Crystal, Space group, Case, Functional, Result
Zr6N, "P-31m, no. 162", -, HSE06, lowest optical phonon at the zone centre (negative if imaginary) 126.8 cm⁻¹
TiRh2In, "Fm-3m, no. 225", -, SG4, lowest optical phonon at the zone centre (negative if imaginary) 145.2 cm⁻¹
BaO3, "Aea2, no. 41", -, r2SCAN, lowest optical phonon at the zone centre (negative if imaginary) 42.84 cm⁻¹; mean lattice thermal conductivity at 300 K 2.091 W/(m K); mean lattice thermal conductivity at 300 K with a single isotope of each element 2.092 W/(m K)
LaCdSi, P63/mmc, -, PBEsol, lowest optical phonon at the zone centre (negative if imaginary) 66.05 cm⁻¹
AgAl4, "I4/mmm, no. 139", -, PBEsol, lowest optical phonon at the zone centre (negative if imaginary) 65.79 cm⁻¹
GeSi2, Imma, -, r2SCAN, lowest optical phonon at the zone centre (negative if imaginary) 109.9 cm⁻¹; mean lattice thermal conductivity at 300 K 59.07 W/(m K); mean lattice thermal conductivity at 300 K with a single isotope of each element 66.82 W/(m K)
Al3P2Sb, Cm, on the lattice of Ga3P2Sb, r2SCAN, lowest optical phonon at the zone centre (negative if imaginary) 60.55 cm⁻¹
RbKBr2, Fm-3m, on the lattice of RbKCl2, PBEsol, lowest optical phonon at the zone centre (negative if imaginary) 110.3 cm⁻¹
Mg2Cd2SSe2Te, "Amm2, no. 38", -, r2SCAN, lowest optical phonon at the zone centre (negative if imaginary) 36.11 cm⁻¹; mean electronic relative permittivity 5.315; long-wavelength refractive index (mean over directions) 2.305
In4NAs3, "R3m, no. 160", "-2.4% biaxial strain in (0001), no Poisson relaxation", PET-OMat-S (machine-learned potential), lowest optical phonon at the zone centre (negative if imaginary) 29.81 cm⁻¹
BaPd, "R-3m, no. 166", -, PET-OMat-S (machine-learned potential), lowest optical phonon at the zone centre (negative if imaginary) 48.06 cm⁻¹
MgTa2Zr, "P4mm, no. 99", -, PBEsol, lowest optical phonon at the zone centre (negative if imaginary) 58.42 cm⁻¹
Ga3TeSe2, Cm, -1% biaxial strain in the (001) plane, r2SCAN+D3(BJ), lowest optical phonon at the zone centre (negative if imaginary) 49.81 cm⁻¹
PbSiS2Se2, "C2, no. 5", -, r2SCAN, lowest optical phonon at the zone centre (negative if imaginary) 46.45 cm⁻¹; mean lattice thermal conductivity at 300 K 2.047 W/(m K); mean lattice thermal conductivity at 300 K with a single isotope of each element 2.073 W/(m K)
RbHI2, I4/mcm, on the lattice of CsHI2, r2SCAN, lowest optical phonon at the zone centre (negative if imaginary) 20.73 cm⁻¹; mean electronic relative permittivity 2.923; long-wavelength refractive index (mean over directions) 1.710; birefringence (extraordinary less ordinary index) -0.227
W2S3Te, "Pm, no. 6", -, rVV10, lowest optical phonon at the zone centre (negative if imaginary) 104.4 cm⁻¹